Simulation summary

Crystal; Symmetry; Functional; Result
RbLi2(IO3)3; P2_1/c, no. 14; r2SCAN shifted to the HSE06 gap; "RI (long-wavelength limit) 1.83; ion-clamped dielectric constant 3.35; n(589 nm) 1.87; long-wavelength refractive-index anisotropy 0.109; optical anisotropy Δn (589 nm) 0.120; νd 30"
CsNiInCl6; P312; r2SCAN+U+rVV10 shifted to the HSE06 gap; "RI (long-wavelength limit) 1.69; ion-clamped dielectric constant 2.86; n(589 nm) 1.72; long-wavelength refractive-index anisotropy 0.011; optical anisotropy Δn (589 nm) 0.014; νd 38"
C24H24FeN6O2S2; P-1, no. 2; r2SCAN+rVV10 shifted to the HSE06 gap; "RI (long-wavelength limit) 1.85; ion-clamped dielectric constant 3.43; n(589 nm) 2.00; long-wavelength refractive-index anisotropy 0.548; optical anisotropy Δn (589 nm) 0.728; threshold energy for direct absorption of 1 per micrometer 2.22 eV"
potassium manganese chromium chloride K2MnCrCl6; I4/m, no. 87; r2SCAN+U+rVV10 shifted to the HSE06 gap; "RI (long-wavelength limit) 1.73; ion-clamped dielectric constant 3.01; n(589 nm) 1.76; long-wavelength refractive-index anisotropy 0.022; optical anisotropy Δn (589 nm) 0.026; νd 36"
yttrium oxycyanamide (Y2O2(CN2)); P6_3/mmc, no. 194; r2SCAN shifted to the HSE06 gap; "RI (long-wavelength limit) 1.94; ion-clamped dielectric constant 3.77; n(589 nm) 1.98; long-wavelength refractive-index anisotropy 0.323; optical anisotropy Δn (589 nm) 0.353; νd 37"
(N2H5)2(C6O4Cl2); P2_1/c, no. 14; r2SCAN+rVV10 shifted to the HSE06 gap; "RI (long-wavelength limit) 1.88; ion-clamped dielectric constant 3.54; n(589 nm) 1.99; long-wavelength refractive-index anisotropy 0.441; optical anisotropy Δn (589 nm) 0.635; threshold energy for direct absorption of 1 per micrometer 2.51 eV"
actinium magnesium niobium nitride AcMg2NbN4; Pmn2_1, no. 31; r2SCAN shifted to the HSE06 gap; "RI (long-wavelength limit) 2.37; ion-clamped dielectric constant 5.62; n(589 nm) 2.47; long-wavelength refractive-index anisotropy 0.057; optical anisotropy Δn (589 nm) 0.063; νd 18"
RbBe2AsH2; Cmcm, no. 63; r2SCAN shifted to the HSE06 gap; "RI (long-wavelength limit) 2.10; ion-clamped dielectric constant 4.43; n(589 nm) 2.20; long-wavelength refractive-index anisotropy 0.128; optical anisotropy Δn (589 nm) 0.161; νd 15"